{"compound": "Al5 Rh2", "space_group": "P6₃/mmc", "system": "rhodium 3d5/2 core state", "method": "HSE06", "binding energy from the Fermi level [eV]": 306.00}
{"compound": "Os2 Si2 Tb1", "space_group": "I4/mmm", "system": "osmium 4f core state, reference: osmium, in space group 194", "method": "r2SCAN", "binding energy from the Fermi level [eV]": 49.53, "binding energy shift [eV]": -1.17, "initial state part of the shift [eV]": -1.34, "screening part of the shift [eV]": 0.17}
{"compound": "gamma-molybdenum monocarbide", "system": "molybdenum 3d5/2 core state", "method": "HSE06", "binding energy from the Fermi level [eV]": 226.86}
{"compound": "Mg2 Ni1", "space_group": "I4/mcm", "system": "nickel 2p core state, reference: NiAl, in space group 221", "method": "r2SCAN", "binding energy from the Fermi level [eV]": 852.09, "binding energy shift [eV]": -0.71, "initial state part of the shift [eV]": -0.67, "screening part of the shift [eV]": -0.03}
{"compound": "TiCr₂AlC₂ (chromium titanium aluminium carbide)", "space_group": "P6₃/mmc", "system": "aluminum 2p core state, reference: aluminium, in space group 225", "method": "r2SCAN", "binding energy from the Fermi level [eV]": 72.20, "binding energy shift [eV]": -0.50, "initial state part of the shift [eV]": -0.71, "screening part of the shift [eV]": 0.21}
{"compound": "La1 Pd2 Si2", "space_group": "I4/mmm", "system": "silicon 2p core state, reference: silicon, in space group 227", "method": "r2SCAN", "binding energy from the Fermi level [eV]": 98.61, "binding energy shift [eV]": -0.18, "initial state part of the shift [eV]": 0.29, "screening part of the shift [eV]": -0.48}